Simulation summary

## cotunnite-type CaH2, T = 300 K
DFT-r2SCAN results
median mean free path of heat-carrying phonons: 23 nm
median phonon group velocity (heat-carrying modes): 3.1 km/s
median phonon scattering time for heat-carrying modes: 7.6 ps